DFT results

RhSeF (P3m1) by r²SCAN => powder d<sub>eff</sub> 64.7 pm/V, maximum second-order NLO coefficient d for co-polarized fundamental and SH waves 98.8 pm/V, Miller's rule coefficient Δ 0.111 pm/V
PbZn4S3Se2 (Imm2) by vdW-DF2 (remark: doubtful: it includes the strain energy of another functional's geometry) => heat of formation -0.73 eV atom⁻¹
Sc5Zn4Al (P4/mmm) by r²SCAN => plasma frequency ω<sub>p</sub> 3.79 eV, square root of the mean-square Fermi velocity 3.94 ×10⁵ m/s, product of resistivity and mean free path 14.8 ×10⁻¹⁶ Ω m², lowest plasma frequency ω<sub>p</sub> 3.39 eV, maximum plasma energy ħω_p 3.97 eV, product of bulk resistivity and mean free path (ρ<sub>0λ</sub>) along the optimal axis 13.1 ×10⁻¹⁶ Ω m²
CuZrTiO5 (P212121) by r²SCAN+U => avg. spin mag. moment per Cu (own + induced) 1 μ_B
trigonal Zr<sub>6</sub>CoSe<sub>2</sub> (P31m), neutral Co<sub>Zr</sub> (14-fold site), 27-site supercell, all Δμ = 0 relative to the elemental phases by HSE06 (remark: doubtful: it includes the strain energy of another functional's geometry) => formation energy E<sub>f</sub> 0.25 eV
MoMn2 (P63/mmc) by r²SCAN => net spin moment 0.00 μB per atom
cubic WPbO<sub>4</sub> (P2<sub>1</sub>3) by optB86b-vdW => reciprocal of the direction-averaged inverse hole effective mass 4.356 m0
tetragonal MnNiAl<sub>2</sub> (P4/mmm) by r²SCAN => elastic tensor component C<sub>11</sub> 239 GPa, elastic tensor component C<sub>12</sub> 21.6 GPa, elastic tensor component C<sub>13</sub> 116 GPa, elastic tensor component C<sub>33</sub> 148 GPa, elastic tensor component C<sub>44</sub> 133 GPa, elastic tensor component C<sub>66</sub> 48.8 GPa